First-principles data

| crystal | space group | case | theory | result |
|---|---|---|---|---|
| trigonal Cd3Zn3S2Se4 | P3m1, No. 156 | - | HSE06 | lattice parameter a 4.112 Å; c 20.38 Å; theoretical density 5.081 g/cm3; average nearest-neighbor distance 2.481 Å |
| orthorhombic Na4TlI5 | Immm, No. 71 | Pb(Na) center (site 1 of 2), 1 of 12 replaced | HSE06 | lattice parameter a 4.606 Å; cell parameter along the b axis 6.706 Å; c 24.17 Å; ⟨d⟩ from the doped site to its 6 NNs 3.430 Å; volume change per atom 1.921 % |
| paramontroseite VO2 | Pnma | Mg substituting for V, 1 in 8 | PBEsol | lattice parameter a 9.261 Å; cell parameter along the b axis 2.839 Å; c 4.824 Å; ⟨d⟩ from the doped site to its 6 NNs 2.024 Å; volume change per atom 1.480 % |
| orthorhombic TaNbAu3 | Cmcm, No. 63 | - | r²SCAN | lattice parameter a 4.112 Å; cell parameter along the b axis 20.61 Å; c 4.109 Å; theoretical density 16.50 g/cm3; average nearest-neighbor distance 2.874 Å |